Computed values

When β-caesium chloride is calculated with r2SCAN+SOC, the spin-orbit-induced spin splitting in the valence band is 0.00 meV, the VB spin-splitting coefficient α is 0.00 eV Å, the magnitude of the conduction-band spin splitting is 0.00 meV and the spin-splitting coefficient αCB is 0.00 eV Å.